formula; symmetry; system; method; result
rhombohedral ordered Sr0.5Ca0.5La; R3m, no. 160; -; r2SCAN meta-GGA; "energy above hull 36 meV/atom; cohesive energy 2.90 eV/atom; states at Fermi level 0.79 per eV per atom; unenhanced Sommerfeld coefficient 3.72 mJ/(mol K²); density 3.79 g/cm³"
orthorhombic K2LiCrSe4; Fddd, no. 70; -; r²SCAN+rVV10; "energy above hull 115 meV/atom; cohesive energy 3.27 eV/atom; states at Fermi level 0.28 per eV per atom; unenhanced Sommerfeld coefficient 5.28 mJ/(mol K²); density 3.46 g/cm³"
monoclinic ZrVS3Se; Pm, no. 6; under uniaxial strain of +1.5% in the [010] direction; PBEsol+DMFT; electronic heat capacity coefficient γ 33.762 mJ/(mol K²)
orthorhombic Sc6Rh2In; Immm, no. 71; -; r2SCAN meta-GGA; "energy above hull 29 meV/atom; cohesive energy 4.79 eV/atom; states at Fermi level 1.01 per eV per atom; unenhanced Sommerfeld coefficient 21.33 mJ/(mol K²); density 5.11 g/cm³"
trigonal LaHfSbO6; P312, no. 149; -; r²SCAN, harmonic; "ratio of the lowest phonon gap's upper edge to its lower (1 if there is no gap) by r2SCAN 1.06; zero-point energy by r2SCAN 64.5 meV per atom; vibrational entropy at 298 K by r2SCAN 189.0 J/(mol K)"
trigonal ordered Mg0.125Cd0.875O; P3m1, no. 156; -; r2SCAN meta-GGA; "isochoric heat capacity (50 K) 12.6 J/(mol K); isochoric heat capacity (100 K) 21.8 J/(mol K); isochoric heat capacity (200 K) 35.2 J/(mol K); isochoric heat capacity (298 K) 41.8 J/(mol K); isochoric heat capacity (600 K) 47.6 J/(mol K); isochoric heat capacity (1000 K) 49.0 J/(mol K)"
(10-10)-oriented hexagonal Ti2ZnAl3 surface; P63/mmc, no. 194; thickness t = 4.4 Å; PBEsol+DMFT; electronic heat capacity coefficient γ 13.566 mJ/(mol K²)
Mg3Ru2; P4132; -; r2SCAN meta-GGA; "energy above hull 0.0 meV/atom; cohesive energy 3.68 eV/atom; states at Fermi level 0.36 per eV per atom; unenhanced Sommerfeld coefficient 4.30 mJ/(mol K²); density 5.53 g/cm³"
orthorhombic MgZrZn3; Cmcm, no. 63; -; r2SCAN meta-GGA; "energy above hull 44 meV/atom; cohesive energy 2.61 eV/atom; states at Fermi level 0.48 per eV per atom; unenhanced Sommerfeld coefficient 5.70 mJ/(mol K²); density 5.98 g/cm³"
hexagonal Y3CuIn3Ge2; P-62m, no. 189; -; r2SCAN meta-GGA; "energy above hull 47 meV/atom; cohesive energy 4.13 eV/atom; states at Fermi level 0.41 per eV per atom; unenhanced Sommerfeld coefficient 8.64 mJ/(mol K²); density 6.88 g/cm³"
Zr2Pd2GaSb; I-42d; -; r2SCAN meta-GGA; "isochoric heat capacity (50 K) 41.4 J/(mol K); isochoric heat capacity (100 K) 99.0 J/(mol K); isochoric heat capacity (200 K) 133.8 J/(mol K); isochoric heat capacity (298 K) 142.2 J/(mol K); isochoric heat capacity (600 K) 147.6 J/(mol K); isochoric heat capacity (1000 K) 148.8 J/(mol K)"
orthorhombic Mg6Rh5Au; Cmmm, no. 65; -; r2SCAN meta-GGA; "energy above hull 0.0 meV/atom; cohesive energy 3.93 eV/atom; states at Fermi level 0.40 per eV per atom; unenhanced Sommerfeld coefficient 11.4 mJ/(mol K²); density 7.88 g/cm³; formation energy with spin-orbit coupling -0.522 eV/atom"